Computed values

compound & method & remark & result & experiment \\
\hline
fluorite CaF$_2$ (110)/cubic GaP (110) heterostructure & r²SCAN+rVV10 with HSE06 band edges & - & valence band offset of CaF$_2$ with respect to GaP -5.72 eV; conduction band offset of CaF$_2$ with respect to GaP 1.56 eV & - \\
R3m InSe(0001) on Imma MgB7(001) & r²SCAN+rVV10 with HSE06 band edges & - & valence band offset of InSe with respect to MgB$_7$ -0.0190 eV; conduction band offset of InSe with respect to MgB$_7$ -1.05 eV & - \\
P6322 BaAl2O4(0001) on P21/m HfSe3(001) & r²SCAN+rVV10 with HSE06 band edges & - & valence band offset of BaAl$_2$O$_4$ with respect to HfSe$_3$ -1.13 eV; conduction band offset of BaAl$_2$O$_4$ with respect to HfSe$_3$ 3.68 eV & - \\
F-43m AlAs(110) on P-4m2 AlInAs2(100) [zincblende (110)], fit 2 & r²SCAN+rVV10 with HSE06 band edges & not checked against measurements & valence band offset of AlAs with respect to AlInAs$_2$ -0.52 eV; conduction band offset of AlAs with respect to AlInAs$_2$ 0.07 eV & - \\
cubic GaSb (110)/zinc-blende AlSb (110) heterostructure & r²SCAN+rVV10 with HSE06 band edges & - & valence band offset of GaSb with respect to AlSb 0.52 eV & the interface of GaSb with AlSb: valence band offset 0.4 eV (in size) \\
tetragonal AlGaAs$_2$ (100) [zincblende (110)]/zinc-blende BeTe (110) heterostructure & r²SCAN+rVV10 with HSE06 band edges & - & valence band offset of AlGaAs$_2$ with respect to BeTe 0.106 eV; conduction band offset of AlGaAs$_2$ with respect to BeTe -0.527 eV & - \\
fluorite CaF$_2$ (110)/tetragonal Sr$_2$TiO$_4$ (001) heterostructure, lattice match 2 & r²SCAN+rVV10 with HSE06 band edges & - & valence band offset of CaF$_2$ with respect to Sr$_2$TiO$_4$ -3.33 eV; conduction band offset of CaF$_2$ with respect to Sr$_2$TiO$_4$ 2.62 eV & - \\
tetragonal KN$_3$ (112)/orthorhombic GeS (100) heterostructure & r²SCAN+rVV10 with HSE06 band edges & - & valence band offset of KN$_3$ with respect to GeS -0.97 eV; conduction band offset of KN$_3$ with respect to GeS 2.86 eV & - \\
monoclinic La$_2$Si$_2$O$_7$ (001)/tetragonal LaCuOS (001) heterostructure & r²SCAN+rVV10 with HSE06 band edges & - & valence band offset of La$_2$Si$_2$O$_7$ with respect to LaCuOS -2.94 eV; conduction band offset of La$_2$Si$_2$O$_7$ with respect to LaCuOS 1.15 eV & - \\
cubic CaS (100)/orthorhombic Ta$_3$N$_5$ (001) heterostructure & r²SCAN+rVV10 with HSE06 band edges & - & valence band offset of CaS with respect to Ta$_3$N$_5$ -0.325 eV; conduction band offset of CaS with respect to Ta$_3$N$_5$ 0.836 eV & - \\
F-43m AlP(110) on F-43m SiGe(110) & r²SCAN+rVV10 with HSE06 band edges & not checked against measurements & valence band offset of AlP with respect to SiGe -1.64 eV; conduction band offset of AlP with respect to SiGe -0.38 eV & - \\
monoclinic Zn$_2$V$_2$O$_7$ (110)/trigonal BaMg$_2$Sb$_2$ (0001) heterostructure & r²SCAN+rVV10 with HSE06 band edges & - & valence band offset of Zn$_2$V$_2$O$_7$ with respect to BaMg$_2$Sb$_2$ -3.27 eV; conduction band offset of Zn$_2$V$_2$O$_7$ with respect to BaMg$_2$Sb$_2$ -0.99 eV & - \\
chalcopyrite AgAlTe$_2$ (110)/tetragonal AgInSe$_2$ (110) heterostructure & r²SCAN+rVV10 & not checked against measurements & valence band offset of AgAlTe$_2$ with respect to AgInSe$_2$ 0.31 eV; conduction band offset of AgAlTe$_2$ with respect to AgInSe$_2$ 1.55 eV & - \\
rhombohedral Ag$_3$AsSe$_3$ (11$\bar{2}$0)/tetragonal CuInSe$_2$ (101) heterostructure & r²SCAN+rVV10 with HSE06 band edges & - & valence band offset of Ag$_3$AsSe$_3$ with respect to CuInSe$_2$ 0.416 eV; conduction band offset of Ag$_3$AsSe$_3$ with respect to CuInSe$_2$ 1.02 eV & - \\
tetragonal ZnSnP$_2$ (101)/tetragonal ZnSiAs$_2$ (101) heterostructure, lattice match 2 & r²SCAN+rVV10 with dielectric-dependent hybrid r²SCAN band edges & not checked against measurements & valence band offset of ZnSnP$_2$ with respect to ZnSiAs$_2$ -0.19 eV; conduction band offset of ZnSnP$_2$ with respect to ZnSiAs$_2$ -0.18 eV & - \\
cubic SrF$_2$ (111)/cubic Rb$_2$TeCl$_6$ (111) heterostructure & r²SCAN+rVV10 with HSE06 band edges & - & valence band offset of SrF$_2$ with respect to Rb$_2$TeCl$_6$ -2.35 eV; conduction band offset of SrF$_2$ with respect to Rb$_2$TeCl$_6$ 3.64 eV & - \\
tetragonal BaHI (001)/tetragonal Sr$_4$As$_2$O (001) heterostructure & r²SCAN+rVV10 with HSE06 band edges & - & valence band offset of BaHI with respect to Sr$_4$As$_2$O -2.17 eV; conduction band offset of BaHI with respect to Sr$_4$As$_2$O -0.424 eV & - \\
Fddd Sc2Te3(001) on Pm-3m Ca3PN(110) & r²SCAN+rVV10 with HSE06 band edges & - & valence band offset of Sc$_2$Te$_3$ with respect to Ca$_3$PN 0.276 eV; conduction band offset of Sc$_2$Te$_3$ with respect to Ca$_3$PN -1.01 eV & - \\
I4/mcm RbN3(100) on P42/mnm SnO2(100), fit 2 & r²SCAN+rVV10 with HSE06 band edges & - & valence band offset of RbN$_3$ with respect to SnO$_2$ 1.47 eV; conduction band offset of RbN$_3$ with respect to SnO$_2$ 4.18 eV & - \\
rock-salt NdN (100)/cubic Xe (111) heterostructure & r²SCAN+rVV10 with HSE06 band edges & 4f levels left out & valence band offset of NdN with respect to Xe 4.72 eV; conduction band offset of NdN with respect to Xe -1.76 eV & - \\
stannite Cu$_2$CdSnTe$_4$ (101)/cubic RbBr (110) heterostructure & r²SCAN+rVV10 with HSE06 band edges & - & valence band offset of Cu$_2$CdSnTe$_4$ with respect to RbBr 2.75 eV; conduction band offset of Cu$_2$CdSnTe$_4$ with respect to RbBr -2.09 eV & - \\
cubic InAs (110)/orthorhombic SiSe$_2$ (010) heterostructure & r²SCAN+rVV10 with HSE06 band edges & - & valence band offset of InAs with respect to SiSe$_2$ 1.38 eV; conduction band offset of InAs with respect to SiSe$_2$ -0.98 eV & - \\
ferroelectric orthorhombic ZrO$_2$ (110)/tetragonal AlInAs$_2$ (100) [zincblende (110)] heterostructure & r²SCAN+rVV10 with HSE06 band edges & - & valence band offset of ZrO$_2$ with respect to AlInAs$_2$ -3.73 eV; conduction band offset of ZrO$_2$ with respect to AlInAs$_2$ 0.377 eV & - \\
cuprite Cu$_2$O (110)/cubic PbS (110) heterostructure, lattice match 2 & r²SCAN+rVV10 with HSE06 band edges & - & valence band offset of Cu$_2$O with respect to PbS -0.619 eV; conduction band offset of Cu$_2$O with respect to PbS 0.890 eV & - \\
tetragonal AgAlSe$_2$ (101)/cubic InP (110) heterostructure & r²SCAN+rVV10 with HSE06 band edges & - & valence band offset of AgAlSe$_2$ with respect to InP -0.66 eV; conduction band offset of AgAlSe$_2$ with respect to InP 0.27 eV & - \\
tetragonal Ba$_2$TiSi$_2$O$_8$ (100)/trigonal Er$_2$O$_2$Se (0001) heterostructure & r²SCAN+rVV10 with HSE06 band edges & 4f levels left out & valence band offset of Ba$_2$TiSi$_2$O$_8$ with respect to Er$_2$O$_2$Se -3.35 eV; conduction band offset of Ba$_2$TiSi$_2$O$_8$ with respect to Er$_2$O$_2$Se -0.46 eV & - \\
tetragonal ZnP$_2$ (001)/SiC (100) [F$\bar{4}$3m] heterostructure & r²SCAN+rVV10 with HSE06 band edges & - & valence band offset of ZnP$_2$ with respect to SiC 0.75 eV; conduction band offset of ZnP$_2$ with respect to SiC 0.65 eV & - \\
tetragonal K$_2$PdCl$_4$ (100)/cubic GaAs (111)B heterostructure & r²SCAN+rVV10 with HSE06 band edges & - & valence band offset of K$_2$PdCl$_4$ with respect to GaAs -2.31 eV; conduction band offset of K$_2$PdCl$_4$ with respect to GaAs -0.566 eV & - \\
Pnnm InS(100) on I41/amd TiO2(101) & r²SCAN+rVV10 with HSE06 band edges & - & valence band offset of InS with respect to TiO$_2$ 0.0952 eV; conduction band offset of InS with respect to TiO$_2$ -1.61 eV & - \\
tetragonal ZnSnAs$_2$ (110)/tetragonal ZnGeAs$_2$ (110) heterostructure & r²SCAN+rVV10 with HSE06 band edges & not checked against measurements & valence band offset of ZnSnAs$_2$ with respect to ZnGeAs$_2$ 0.01 eV; conduction band offset of ZnSnAs$_2$ with respect to ZnGeAs$_2$ -0.37 eV & - \\
F-43m InP(100) on I-42d MgSiAs2(001), fit 2 & r²SCAN+rVV10 with dielectric-dependent hybrid r²SCAN band edges & not checked against measurements & valence band offset of InP with respect to MgSiAs$_2$ -0.05 eV; conduction band offset of InP with respect to MgSiAs$_2$ -0.49 eV & - \\
rhombohedral RbYS$_2$ (0001)/TiSi2-type RuAl$_2$ (001) heterostructure & r²SCAN+rVV10 with HSE06 band edges & - & valence band offset of RbYS$_2$ with respect to RuAl$_2$ -0.59 eV; conduction band offset of RbYS$_2$ with respect to RuAl$_2$ 2.04 eV & - \\